{"formula": "SrPtIn₃", "sg": "I4mm", "xc": "r²SCAN", "wavelength (dip in reflectance) [nm]": 390, "reflectance (dip in reflectance) [%]": 47}